DFT results

1. stannite HgCu2SiTe4, antisite Si on the Cu sublattice: r²SCAN+rVV10 with HSE06 band edges emission linewidth at 300 K for electron capture by the +3 charge state 0.27 eV
2. MgBa2Si2O7 (P-42_1m), K substitutional on Ba: r²SCAN with HSE06 band edges (remark: further charges may be stable) emission linewidth at 300 K for electron capture by the 0 charge state 0.74 eV